Simulation summary

La2Cu2Ge (space group C2/m) by DFT-r2SCAN -> computed Eg 0.0 eV
MgCdSnSe2S (space group Cm) by DFT-r2SCAN -> computed Eg 0.6 eV
NaLi3(NO3)4 (space group R32) by DFT-HSE06 -> computed Eg 4.9 eV
TaPCl10 (space group P-1) by DFT-HSE06 -> computed Eg 3.9 eV
RbFe(SO4)2 (space group C2/m) by r2SCAN+U -> computed Eg 2.6 eV
RbLiSnCl4 (space group P2_1/m) by DFT-HSE06 -> computed Eg 4.4 eV
C11H17NO9Zn (space group P1) by DFT-HSE06 -> computed Eg 4.4 eV
RaTiO3 (space group Pm-3m) by DFT-HSE06 -> computed Eg 3.0 eV
ZnCu2Ag12 (space group Immm) by r2SCAN+rVV10 -> computed Eg 0.0 eV
K2Pb3Br8 (space group C2/m) by r2SCAN+rVV10 -> computed Eg 3.4 eV
Si6CSn2Ge3 (space group C2), +0.8% biaxial strain in the (001) plane by HISS -> computed Eg 0.8 eV
Ba3CaZn2N2Sb2 (space group Pm) by r2SCANh -> computed Eg 1.1 eV
Rb2AgBi (space group Cmcm) by DFT-HSE06 -> computed Eg 1.3 eV
Sr4Ce4O11(O2) (space group Pm) by DFT-HSE06 -> computed Eg 4.1 eV
Rb2CuMgF6 (space group P4/mmm) by DFT-HSE06 -> computed Eg 2.4 eV
VRh (space group Pmma) by DFT (LDA) -> computed Eg 0.0 eV